| Formula | Space group | Functional | Conventional cell volume (9 atoms) [Å³] |
|---|---|---|---|
| trigonal SnO2 | P3221 | PET-MAD-S 1.6 (machine-learned potential) | 150.9 |